First-principles data

formula, symmetry, functional, result
Sc2Mo4Ni3C3, C2/c, DFT-r2SCAN, minimum Mo–C interatomic distance 2.03 Å; minimum Sc–C interatomic distance 2.36 Å; minimum Mo–Ni interatomic distance 2.61 Å
Ir2Zr3Sc, "Pmc2_1, orthorhombic", DFT-r2SCAN, density of states at the Fermi level with spin-orbit coupling 0.76 per eV per atom; binding energy per atom relative to free atoms (SOC included) 6.40 eV atom⁻¹
InPtLa, "P-62m, hexagonal", DFT-r2SCAN, energy below which phonons contribute half of the electrical resistivity at 77 K 9.3 meV
CoGdSi3, "I4mm, tetragonal", DFT-r2SCAN, resistivity–mean free path product along the worst axis 32.2 ×10⁻¹⁶ Ω m²